Calculated properties

a dielectric-dependent hybrid + spin-orbit coupling run on Ba0.5Ca0.5Zr0.5Hf0.5O3/KTaO3 on Ba0.5Ca0.5Zr0.5Hf0.5O3(001) finished: VBM of the first layer relative to the second layer = -0.468 eV, theoretical energy gap of the first layer = 5.796 eV, theoretical energy gap of the second layer = 3.552 eV
PET-MAD-S 1.6+D3(BJ) (machine-learned potential) run on monoclinic CsIr3Rb2S6 (space group Cm), +2% biaxial strain parallel to (001) finished: lowest zone-center optical phonon frequency (negative if imaginary) = 72.32 cm^-1
r²SCAN run on orthorhombic Cs3O4P (space group Pnma) finished: 5p orbital population per Cs atom (occupied states) = 5.9, mean energy of the filled cesium 5p states measured from the valence band edge = -7.31 eV, 3p orbital population per P atom (occupied states) = 1.1, mean energy of the filled phosphorus 3p states measured from the valence band edge = -4.17 eV, 2p orbital population per O atom (occupied states) = 5.2, mean energy of the filled oxygen 2p states measured from the valence band edge = -1.96 eV
r²SCAN run on Sr2Au4Ga3Ge (space group P-4m2) finished: mean atoms-in-molecules (AIM) basin volume for Sr = 18.9 Å3, mean atoms-in-molecules (AIM) basin volume for Au = 26.7 Å3, mean atoms-in-molecules (AIM) basin volume for Ga = 16.8 Å3, mean atoms-in-molecules (AIM) basin volume for Ge = 19.6 Å3
HSE run on triclinic AgAuBr2F3 (space group P-1) finished: largest magnitude of the magnetisation integrated over one Ag-centred atomic sphere = 0.42 μB
HSE06 + spin-orbit coupling run on orthorhombic MoO4Sr (space group Cmcm), electron transport finished: thermoelectric power (TEP) at 600 K with doping of 1e+18 per cubic centimetre = -639 μV/K, thermoelectric power (TEP) at 600 K with doping of 1e+19 per cubic centimetre = -441 μV/K, thermoelectric power (TEP) at 600 K with doping of 1e+20 per cubic centimetre = -248 μV/K, thermoelectric power (TEP) at 600 K with doping of 1e+21 per cubic centimetre = -89 μV/K
r²SCAN run on Y3Pt5Si (space group Imma) finished: ρλ figure of merit along the worst transport axis = 33.4 ×10⁻¹⁶ Ω m²
SOGGA run on PdNiInSn (space group P4mm), -3.6% uniaxial strain along [001] finished: mean atomic volume = 16.8 A^3/atom
r²SCAN run on monoclinic Ca3HfN6Zr2 (space group C2/m), absolute temperature 300 K finished: lattice thermal conductivity (κ_l) along [100] = 7.1 W/(m·K), lattice contribution to the b-axis thermal conductivity = 10 W/(m·K), lattice thermal conductivity along [001] = 6.8 W/(m·K)
r²SCAN run on LaPdPtAl (space group R3m) finished: ε_2^inter(0.5 eV) = 65, ε_2^inter(0.75 eV) = 53, ε_2^inter(1 eV) = 26, ε_2^inter(1.25 eV) = 19, ε_2^inter(1.5 eV) = 20, ε_2^inter(2 eV) = 12
r²SCAN run on orthorhombic HfMgPt2Sr (space group F222) finished: cell parameter a = 6.181 Å, unit-cell parameter b = 6.192 Å, lattice constant c = 11.74 Å, density ρ = 10.06 g/cm^3, mean nearest-neighbor separation = 2.827 Å, mean bond length at the Hf site for 4-fold coordination = 2.689 Å
GGA-PBEsol run on cubic AlCuNiZr (space group F-43m), +0.75% biaxial strain parallel to (001) finished: lowest zone-center optical phonon frequency (negative if imaginary) = 118.8 cm^-1